Cs2CeS3 in Cmcm, orthorhombic by r2SCAN + spin-orbit coupling -> spin splitting of the valence band 0.00 meV, spin-splitting coefficient αVB 0.00 eV Å, spin splitting of the conduction band 0.00 meV, spin-splitting parameter α of the conduction band 0.00 eV Å